Crystal, Symmetry, Functional, Plasma frequency [eV], Root-mean-square Fermi velocity [×10⁵ m/s], ρ0λ product [×10⁻¹⁶ Ω m²], Smallest intraband plasma frequency [eV], Plasma frequency along the direction where it is highest [eV], Resistivity × MFP along the best axis [×10⁻¹⁶ Ω m²]
MgSc3S4, "I4/mmm, #139", r²SCAN, 4.70, 6.51, 15.1, 2.42, 5.50, 11.3